First-principles data

According to r2SCAN, W8VNb2 [No. 12] has an energy above the ground-state hull of 17 meV/atom, an E_coh per atom of 7.44 eV per atom, a total density of states (TDOS) at E_F of 0.39 per eV per atom, a bare Sommerfeld coefficient of 10.1 mJ/(mol K²), a density of 16.15 g cm⁻³ and a formation energy with SOC of -0.045 eV per atom.
At the r2SCAN level, Sc4SeS4 [No. 12] shows an energy above the ground-state hull of 43 meV/atom, an E_coh per atom of 5.51 eV per atom, a total density of states (TDOS) at E_F of 0.44 per eV per atom, a bare Sommerfeld coefficient of 9.27 mJ/(mol K²) and a density of 3.51 g cm⁻³.
According to r2SCAN, Al7Ag2Ca3 [No. 166] has an energy above the ground-state hull of 0.0 meV/atom, an E_coh per atom of 3.43 eV per atom, a total density of states (TDOS) at E_F of 0.38 per eV per atom, a bare Sommerfeld coefficient of 10.8 mJ/(mol K²) and a density of 3.60 g cm⁻³.
According to r2SCAN, Ba5Sr2Ca5 [C2/m] has an energy above the ground-state hull of 36 meV/atom, an E_coh per atom of 1.99 eV per atom, a total density of states (TDOS) at E_F of 0.93 per eV per atom, a bare Sommerfeld coefficient of 26.4 mJ/(mol K²) and a density of 2.72 g cm⁻³.